DFT results

crystal & symmetry & method & result \\
\hline
AgCs$_{5}$As$_{2}$ & R$\bar{3}$m, rhombohedral & PBEsol+D3(BJ) & cell volume V (hexagonal axes) 863.0 Å³; number of formula units Z 3 \\
Al$_{2}$BeS$_{4}$ & Pc, monoclinic & r2SCANh & volume of the conventional unit cell 270.3 Å³; number of atoms in the cell 14 \\
Cu$_{2}$Mo$_{5}$Ru & P$\bar{6}$m2, hexagonal & PET-OMat-S (machine-learned potential) & conventional cell volume 119.1 Å³; number of formula units Z 1 \\
Al$_{2}$Ni & P$\bar{3}$m1, trigonal & SevenNet-0 (machine-learned potential) & cell volume V (Z = 1) 41.42 Å³; volume per atom 13.81 Å³ \\